[Boltzmann equation in r2SCAN] La2Sc2Ga2O in I4/mmm (remark: without scattering by electrons; metallic, and in good metals electrons carry most of the heat; the lattice part leaves out scattering by electrons, so may be too high): ratio of maximum to minimum directional lattice thermal conductivity at 300 K from the Boltzmann transport equation with the r2SCAN functional = 2.34, κ_lat along the lowest-conductivity axis (T = 300 K, r²SCAN) = 3.64 W m-1 K-1, average lattice thermal conductivity at 300 K from the Boltzmann transport equation with r2SCAN = 6.89 W m-1 K-1
[r2SCAN with HSE06 band edges] Ba2HfO4 in I4/mmm, Ba on the Hf site (remark: further charges may be stable): zero-phonon energy for electron capture at a centre of charge -1 = 3.08 eV, structural relaxation energy after a defect of charge -1 captures an electron = 1.43 eV, avg. phonon energy (e⁻ capture at q = -1) = 55 meV, photoluminescence peak energy for radiative recombination of a conduction-band electron with the defect in charge state -1 = 1.64 eV, luminescence band width at 300 K for capture of an electron by the defect with charge -1 = 0.74 eV